Computed values

Mo₂N (R3̄m) | DFT (LDA) | cell volume V (hexagonal axes, Z = 3): 104.5 Å³
ZnScAlTe₄ (I4̄) | DFT (PBEsol) | cell volume V: 448.3 Å³ | number of atoms in the cell: 14 | volume per atom: 32.02 Å³
CsBeVO4 (P-3m1) | r²SCAN+rVV10 | cell volume V (Z = 2): 210.1 Å³ | volume per atom: 15.01 Å³
BaZnOTe (R3m) | DFT (r2SCAN) | cell volume V (hexagonal axes, 12 atoms): 312.0 Å³
KLaF₄ (P4/mmm) | PET-MAD-S 1.6 (machine-learned potential) | cell volume V (Z = 1): 102.3 Å³
SrCaHfBiO₆ (Cm) | DFT (PBEsol) | cell volume V: 281.8 Å³ | number of formula units Z: 2
BaSrHf₂O₆ (Imm2) | DFT (r2SCAN) | cell volume V (20 atoms): 283.0 Å³
LiAgClBr (P4/mmm) | PBE+D3 | cell volume V (4 atoms): 85.03 Å³
LaPd₂Au₃ (Imm2) | DFT (r2SCAN) | cell volume V: 232.0 Å³ | number of formula units Z: 2
BaCaTi₂O₆ (Amm2) | rigid-ion Morse (force field) (remark: doubtful) | cell volume V: 242.2 Å³ | number of formula units Z: 2
Cd₆STe₅ (P3̄m1) | r²SCAN+rVV10+SOC | cell volume V: 315.4 Å³ | number of atoms in the cell: 12 | volume per atom: 26.28 Å³
BeSiSe₃ (P4₂/mnm) | r²SCAN+rVV10 | cell volume V: 438.0 Å³ | number of formula units Z: 4
sulvanite Cu₃NbSe₄ (P4̄3m) | revPBE+D3 | cell volume V: 167.0 Å³ | number of formula units Z: 1 | volume per atom: 20.87 Å³
Nb₄CN (C2/m) | DFT (r2SCAN) | cell volume V: 166.7 Å³ | number of formula units Z: 2
Al2TaNbO8 (Cmmm) | DFT (r2SCAN) | cell volume V (24 atoms): 247.6 Å³
RbOsF₆ (R3̄m) | MS-B86bl | cell volume V (hexagonal axes): 473.3 Å³ | number of atoms in the cell: 24 | volume per atom: 19.72 Å³